First-principles data

monoclinic ordered Ta$_{0.5}$Nb$_{0.5}$ON (space group #4) by r2SCAN → conventional cell volume (12 atoms) 128.3 Å³, volume per atom 10.69 Å³
hexagonal FePtAs (space group #189) by PBE → cell volume (Z = 3) 135.2 Å³
monoclinic SnAsTe$_3$ (space group #11) by PBEsol → volume of the unit cell 300.0 Å³, number of formula units Z 2, volume per atom 30.00 Å³
V2O5 (space group P21/c) by r²SCAN+U → volume of the conventional unit cell (Z = 4) 375.5 Å³